| compound | space group | method | result |
|---|---|---|---|
| Mg2Ti(CN2)N2 | P2/c | r²SCAN+rVV10 | volume of the unit cell 800.0 Å³; number of atoms in the cell 80 |
| Zn₃Cd₂Mg₃S₈ | Cmm2, orthorhombic | PET-OMat-S (machine-learned potential) | volume of the unit cell 725.8 Å³; number of formula units Z 2 |
| ScTbSe₂ | P3̄m1, trigonal | r2SCAN | volume of the unit cell 90.08 Å³; number of formula units Z 1 |
| Mo₃InS₃ | P6₃/m, hexagonal | r²SCAN+rVV10 | volume of the unit cell (Z = 2) 279.3 Å³ |
| V | Im-3m | r2SCAN | volume of the unit cell (2 atoms) 26.52 Å³; volume per atom 13.26 Å³ |
| TiLiNO | P6̄m2, hexagonal | r2SCAN | volume of the unit cell (Z = 1) 40.07 Å³; volume per atom 10.02 Å³ |
| TaYb₂NaO₆ | Pmn2₁, orthorhombic | r2SCAN | volume of the unit cell (20 atoms) 269.8 Å³ |
| Bi₂HgSn₂ | P4/mbm, tetragonal | vdW-DF-cx | volume of the unit cell 300.4 Å³; number of formula units Z 2 |